DFT results

PET-OMAD-S (machine-learned potential) run on cubic double perovskite Sr2AlTaO6 finished: volume of the conventional unit cell = 469.3 Å³, number of atoms in the cell = 40
r2SCAN+U+rVV10 run on CaC2-type BaO2 finished: volume of the conventional unit cell (6 atoms) = 97.92 Å³
DFT-PBEsol run on Cd3Se2Te [Imm2] finished: volume of the conventional unit cell = 362.1 Å³, number of formula units Z = 2
WC run on T′-La2CuO4 [I4/mmm] finished: volume of the conventional unit cell = 196.9 Å³, number of atoms in the cell = 14
Stillinger-Weber (force field) run on Hg3SeTe2 [Imm2] finished: volume of the conventional unit cell (12 atoms) = 381.0 Å³, volume per atom = 31.75 Å³
DFT (LDA) run on Li2SiTeO6 [R3] finished: volume of the conventional unit cell (hexagonal axes) = 286.6 Å³, number of formula units Z = 3
r2SCAN+D3(BJ) run on ZrAg4 [C2/m] finished: volume of the conventional unit cell (Z = 2) = 177.5 Å³
PBE+D3(BJ) run on AlB5P6 [Amm2] finished: volume of the conventional unit cell (Z = 2) = 395.1 Å³, volume per atom = 16.46 Å³
DFT (LDA) run on Se [C2] finished: volume of the conventional unit cell = 136.7 Å³, number of atoms in the cell = 6, volume per atom = 22.79 Å³
DFT-r2SCAN run on Ta3Mo3C2N [P3] finished: volume of the conventional unit cell (Z = 1) = 117.0 Å³
OFR2 run on Rh2FeSn [I4/mmm] finished: volume of the conventional unit cell = 117.8 Å³, number of atoms in the cell = 8
PET-OMat-S (machine-learned potential) run on ZrGa3 [I4/mmm] finished: volume of the conventional unit cell = 141.2 Å³, number of formula units Z = 2
DFT-PBE run on Al3AsSb2 [Imm2] finished: volume of the conventional unit cell = 333.1 Å³, number of atoms in the cell = 12, volume per atom = 27.75 Å³
vdW-DF2 run on L12 ScAl3 [Pm-3m] finished: volume of the conventional unit cell = 70.92 Å³, number of atoms in the cell = 4
DFT-PBEsol run on Ga4AlBAs4Sb2 [Cm] finished: volume of the conventional unit cell = 545.8 Å³, number of atoms in the cell = 24
DFT-r2SCAN run on NbSn2 [P6422] finished: volume of the conventional unit cell (Z = 3) = 186.4 Å³, volume per atom = 20.71 Å³
WC run on MoWO5 [I4mm] finished: volume of the conventional unit cell (14 atoms) = 245.8 Å³
DFT-r2SCAN run on NiHfN2 [I41/amd] (remark: not the ground state; doubtful) finished: volume of the conventional unit cell = 165.1 Å³, number of atoms in the cell = 16
r2SCAN+rVV10 run on Hg2PoS [I-42d] finished: volume of the conventional unit cell (16 atoms) = 499.4 Å³
DFT-PBEsol run on rock-salt VN [Fm-3m] finished: volume of the conventional unit cell (Z = 4) = 67.73 Å³, volume per atom = 8.467 Å³
DFT-r2SCAN run on Hg4CdSeS4 [C2] finished: volume of the conventional unit cell = 1007 Å³, number of formula units Z = 4
DFT (LDA) run on PtNi3GeSi3 [Pm] finished: volume of the conventional unit cell = 101.8 Å³, number of atoms in the cell = 8
SevenNet-0 (machine-learned potential) run on ThPd2Ge2 [I4/mmm] finished: volume of the conventional unit cell (10 atoms) = 193.1 Å³, volume per atom = 19.31 Å³
BEEF-vdW run on Hf3NbC2N2 [Pmm2] finished: volume of the conventional unit cell = 95.03 Å³, number of formula units Z = 1
DFT-r2SCAN run on Hf3Se [Cmcm] finished: volume of the conventional unit cell (Z = 4) = 319.8 Å³, volume per atom = 19.99 Å³
DFT-PBEsol run on ZrMo2Ga4 [I4/mmm] finished: volume of the conventional unit cell = 221.5 Å³, number of formula units Z = 2
DFT-r2SCAN run on antifluorite Li2O finished: volume of the conventional unit cell = 98.77 Å³, number of atoms in the cell = 12
r2SCAN+D3(BJ)-ATM run on MgScNS [P4/mmm] finished: volume of the conventional unit cell = 56.73 Å³, number of atoms in the cell = 4
optB86b-vdW run on USi3 [Pm-3m] finished: volume of the conventional unit cell (4 atoms) = 65.08 Å³, volume per atom = 16.27 Å³
PBE0 run on CaYbO2 [R-3m] finished: volume of the conventional unit cell (hexagonal axes, 12 atoms) = 170.0 Å³, volume per atom = 14.17 Å³
DFT-r2SCAN run on Cd3Mg2S3Te2 [I-4m2] finished: volume of the conventional unit cell = 562.5 Å³, number of formula units Z = 2, volume per atom = 28.12 Å³
BEEF-vdW run on Au2Cu3 [I4/mmm] finished: volume of the conventional unit cell = 148.6 Å³, number of atoms in the cell = 10